Calculated properties

r²SCAN predicts that orthorhombic CaPdSi2 [Immm] has an Im ε_inter at ħω = 3 eV of 11 and an Im ε_inter at ħω = 5 eV of 7.8.

r²SCAN predicts that tetragonal Rh2NiGa [P4/mmm] has an Im ε_inter at ħω = 0.5 eV of 41, an Im ε_inter at ħω = 0.75 eV of 36, an Im ε_inter at ħω = 1 eV of 35, an Im ε_inter at ħω = 1.25 eV of 35, an Im ε_inter at ħω = 1.5 eV of 28 and an Im ε_inter at ħω = 2 eV of 28.